Simulation summary

Ba2TiSnO6 in Fm-3m (temperature: 600, bands: hse06, carriers: electrons, doping: 21) was studied in strained cells' levels (r²SCAN, without spin-orbit coupling), where its electron deformation potential equals 2.6 eV.
Cl1 In1 S1 Si2 in P3m1, no. 156 (temperature: 300, bands: hse06, carriers: electrons, doping: 19) was studied in strained cells' levels (r²SCAN, without spin-orbit coupling), where its electron deformation potential equals 1.7 eV.
Ge1 Mg2 O4 in P4122, no. 91 (temperature: 300, bands: hse06, carriers: electrons, doping: 19) was studied in strained cells' levels (r²SCAN, without spin-orbit coupling), where its electron deformation potential equals 6.7 eV.